Calculated properties

- GaVO4 in No. 12, point defect N_{O}, lattice site 4i, frac. coords [0.14, 0, 1.0]: r²SCAN with HSE06 band edges transition level above valence band (+3/+2) 1.37 eV, transition level below conduction band (+3/+2) 2.34 eV
- Bi2In4S9 in No. 165, point defect Va_{S}, 12g site at (0.03, 0.38, 0.92): DD-RSH-CAM transition level above valence band (+2/0) 1.46 eV, transition level below conduction band (+2/0) 0.58 eV, transition level above valence band (0/-2) 1.66 eV, transition level below conduction band (0/-2) 0.38 eV